With DFT-r2SCAN, we obtain for Zr2In (P63/mmc) a unit cell volume of 134.2 Å³ and a number of formula units Z of 2.
Calculations on Mg3CdCu6Ga2 (P3m1) with DFT-PBEsol yield a unit cell volume of 172.6 Å³, a number of atoms in the cell of 12 and a volume per atom of 14.38 Å³.
With DFT-PBEsol, we obtain for D022 ZrAl3 (I4/mmm) a unit cell volume of 138.3 Å³ and a number of atoms in the cell of 8.
Calculations on Ta3Pb (Cmcm) with DFT-HSE06 yield a unit cell volume (16 atoms) of 305.5 Å³.
Calculations on LiBiF6 (R-3) with HSE06+D3 yield a unit cell volume (hexagonal axes) of 601.0 Å³, a number of formula units Z of 6 and a volume per atom of 12.52 Å³.
Calculations on La2Cu4ZnHg3 (C222) with DFT-r2SCAN yield a unit cell volume of 405.7 Å³ and a number of atoms in the cell of 20.
With DFT-r2SCAN, we obtain for Ca3Al2O6 (C2/m) a unit cell volume (22 atoms) of 333.1 Å³.
With PET-OMAD-S (machine-learned potential), we obtain for fergusonite YNbO4 (C2/c) a unit cell volume of 290.0 Å³, a number of atoms in the cell of 24 and a volume per atom of 12.09 Å³.